hybrid DFT (HSE06) gives Cu2PbTe3 in Imm2 a conventional cell volume of 358.4 Å³ and a number of atoms in the cell of 12.

DFT (LDA) predicts that rock-salt SnSe has a conventional cell volume of 202.9 Å³ and a number of atoms in the cell of 8.

DFT (r2SCAN) predicts that Ba5Ta2O9I2 in P6_3/mmc has a conventional cell volume (Z = 2) of 837.4 Å³ and a volume per atom of 23.26 Å³.

PET-OMat-S (machine-learned potential) predicts that Be3ZnSTe3 in R3m has a conventional cell volume (hexagonal axes) of 529.1 Å³ and a number of formula units Z of 3.